crystal  symmetry  system  method  remark  result
In2Se5(010) slab  Cc, #9  outermost layer Se, subsurface Se and Se, from the bulk band edges  HSE06  -  surface ionization energy 5.7 eV
Ag2InGaO4  P-3m1  (10-10) surface  r²SCAN  -  surface ionization energy 5.6 eV
RbAuSe  Cmcm  (010) surface, ending in Se over Rb, from the bulk band edges  r2SCAN+rVV10  -  surface ionization energy 4.4 eV
SnPbTe2(110) slab  P4/mmm, #123  -  r²SCAN  -  surface ionization energy 4.2 eV
zinc diphosphide (ZnP2)  Pna2_1, #33  (110)-oriented surface, outermost layer Zn, subsurface ZnP2, from the bulk band edges  r²SCAN  -  surface ionization energy 5.2 eV
CuFe2InSe4  I-42m  (112) surface, ending in CuFe2In over Se, from the bulk band edges  HSE06  -  surface ionization energy 5.2 eV
Ba5Se4S(001) slab  Immm, #71  outermost layer half a plane of BaSe, subsurface BaSe, BaSe and BaSe, from the bulk band edges  r2SCAN+rVV10  -  surface ionization energy 4.7 eV
Ag2GaBS4  I-4  (110) surface, ending in S over AgGa, from the bulk band edges  r²SCAN  -  surface ionization energy 5.9 eV
Cs3ClBr2  P-3m1  (10-10) surface, 4.3 Å film  r²SCAN  -  surface ionization energy 5.2 eV
NbCu3Te3Se(10-11) slab  R3m, #160  outermost layer half a plane of Cu, subsurface Te, from the bulk band edges  HSE06  -  surface ionization energy 4.8 eV
Na3YC3O9(010) slab  Ama2, #40  outermost layer O, subsurface O and NaCO, from the bulk band edges  HSE06  -  surface ionization energy 7.3 eV
Cs3PuO4(OH)2·3H2O(100) slab  C2/c, #15  outermost layer half a plane of CsO, subsurface H, from the bulk band edges  r²SCAN  -  surface ionization energy 5.0 eV
YFBr2  -  neutral Br vacancy in a sheet, 36-atom cell  r²SCAN  doubtful  ionization potential 3.9 eV
lanthanum zinc pentaborate (LaZnB5O10)  P2_1/c, #14  (10-1)-oriented surface, outermost layer O, subsurface O, B (out of BO2), 2 O (out of BO2), O, B, BO, Zn, B and LaO3, from the bulk band edges  HSE06  -  surface ionization energy 8.5 eV
AgCd2GaO4  I-42m  (100) surface, 10.2 Å film  r²SCAN  -  surface ionization energy 6.7 eV
Al3Ba3P5(10-11) slab  R-3c, #167  outermost layer Al, subsurface Al and P, from the bulk band edges  HSE06  -  surface ionization energy 5.0 eV
ZnLiKTe2(100) slab  I-4m2, #119  4.3 Å thin film  HSE06  -  surface ionization energy 5.1 eV
cubic double perovskite barium zinc tungstate(110) slab  -  outermost layer 2 O, subsurface Ba2ZnWO2, from the bulk band edges  HSE06  -  surface ionization energy 7.1 eV
AlInS2Se  Cmc2_1, #36  2D slab, 2-layer slab  revTPSS  -  surface ionization energy 6.6 eV
CdMg3Te4(100) slab  P-43m, #215  outermost layer half a plane of Mg, subsurface 2 Te, from the bulk band edges  r2SCAN+rVV10  -  surface ionization energy 7.0 eV
CsCdBiBr6  P312  (11-20) surface, 10.9 Å film  r²SCAN  -  surface ionization energy 6.9 eV
UPd2S4(101) slab  I4_1/a, #88  outermost layer S, subsurface S and US, from the bulk band edges  HSE06  -  surface ionization energy 6.7 eV
Sn2PtRuNb2(101) slab  I-42d, #122  outermost layer half a plane of NbSn, subsurface Pt, NbSn and Ru, from the bulk band edges  r²SCAN  -  surface ionization energy 4.7 eV
TiGeVO6(210) slab  P4_2nm, #102  outermost layer 3 O, subsurface 3 O, TiGeV and 3 O, from the bulk band edges  r2SCAN+U  -  surface ionization energy 7.2 eV
Ga3In2AsSb4(11-20) slab  R3m, #160  6.6 Å thin film  LDA  -  surface ionization energy 4.8 eV
C12H8Br2FeN4(010) slab  Pnnm, #58  outermost layer N, subsurface H, from the bulk band edges  HSE06  -  surface ionization energy 6.4 eV
LaLi3As2  -  slab model of the (10-10) surface, ~11 Å thick  MS-PBEl  -  ionization potential 3.8 eV
BeGeAsP(010) slab  Cc, #9  -  r²SCAN  -  surface ionization energy 5.4 eV
NiBa2H4(001) slab  Pnma, #62  treated as non-magnetic  r2SCAN+rVV10  -  surface ionization energy 2.0 eV
ThCeO4(101) slab  P4/mmm, #123  -  PBEsol  -  surface ionization energy 6.0 eV
Ag3AsSe4  Pmn21  (010) surface  r2SCAN+rVV10  -  surface ionization energy 5.3 eV
Al4Y2Sr6O15(100) slab  C2, #5  outermost layer O, subsurface SrYO and Al, from the bulk band edges  HSE06  -  surface ionization energy 5.4 eV